Computed values

[r2SCAN] CoNi4Zn3 in P4/mmm: density of states at the Fermi energy = 0.47 per eV per atom
[r2SCAN] IrCu8 in I4/mmm: density of states at the Fermi energy = 0.41 per eV per atom
[r2SCAN] Ti10CuSn7 in P-31m: density of states at the Fermi energy = 0.67 per eV per atom
[r2SCAN] Ta2Fe in P-3m1: density of states at the Fermi energy = 0.84 per eV per atom
[r2SCAN] BaSrAgZn in Amm2: density of states at the Fermi energy = 0.79 per eV per atom
[r2SCAN] KMnUS3 in Cmcm: density of states at the Fermi energy = 0.19 per eV per atom
[r2SCAN] MgRh6Ir in Fm-3m: density of states at the Fermi energy = 0.94 per eV per atom
[r2SCAN] MnAu4In in P4/mmm: density of states at the Fermi energy = 0.29 per eV per atom
[r2SCAN] Zr3Au2Ga4 in C2/m: density of states at the Fermi energy = 0.44 per eV per atom
[r2SCAN] LaRh in Cmcm: density of states at the Fermi energy = 0.34 per eV per atom
[r2SCAN] ZrNiAs in P-6m2: density of states at the Fermi energy = 0.65 per eV per atom
[r2SCAN] Mg5CuAu6 in Immm: density of states at the Fermi energy = 0.27 per eV per atom
[r2SCAN] Ni5Te in P-62m: density of states at the Fermi energy = 0.92 per eV per atom
[r2SCAN] SmRhSi3 in I4mm: density of states at the Fermi energy = 0.31 per eV per atom
[r2SCAN] Ba2Sr7Ca3 in P2/m: density of states at the Fermi energy = 0.64 per eV per atom
[r2SCAN] Sc3Fe2Ge4 in P-1: density of states at the Fermi energy = 0.40 per eV per atom
[r2SCAN] BaAg3Si2 in C2/m: density of states at the Fermi energy = 0.48 per eV per atom
[r2SCAN] YMgPd2 in Fm-3m: density of states at the Fermi energy = 0.48 per eV per atom
[r2SCAN] Y3Zn9Ga2 in Immm: density of states at the Fermi energy = 0.40 per eV per atom
[r2SCAN] Sr2CaPt4Ge3 in P-4m2: density of states at the Fermi energy = 0.53 per eV per atom
[r2SCAN] Mg2Pd3Pt in Cmmm: density of states at the Fermi energy = 0.42 per eV per atom
[r2SCAN] Y3NS2 in Immm: density of states at the Fermi energy = 0.33 per eV per atom
[r2SCAN] Sc2Ni2Sn in Cmmm: density of states at the Fermi energy = 0.60 per eV per atom
[r2SCAN] YPt4CuGa2 in R-3m: density of states at the Fermi energy = 0.35 per eV per atom
[r2SCAN] Cr3RhAs4 in P2/m: density of states at the Fermi energy = 0.40 per eV per atom
[r2SCAN] BaMg5Ag2 in Immm: density of states at the Fermi energy = 0.62 per eV per atom
[r2SCAN] TiRuRh2 in P4/mmm: density of states at the Fermi energy = 1.10 per eV per atom
[r2SCAN] Zr4Fe in I4/m: density of states at the Fermi energy = 1.13 per eV per atom
[r2SCAN] Co3Rh in Pmm2: density of states at the Fermi energy = 0.65 per eV per atom
[r2SCAN] Sc2Fe3Si4 in P21/c: density of states at the Fermi energy = 0.47 per eV per atom
[r2SCAN] Ru4RhPt in C2/m: density of states at the Fermi energy = 0.92 per eV per atom
[r2SCAN+rVV10] Y8CTe3S3 in R-3m: density of states at the Fermi energy = 0.48 per eV per atom